First-principles data

hexagonal hafnium zirconium chromium nitride Hf₂ZrCr₃N₆ in #189 / PET-OMat-S (machine-learned potential) / volume of the unit cell 118.9 Å³ / number of atoms in the cell 12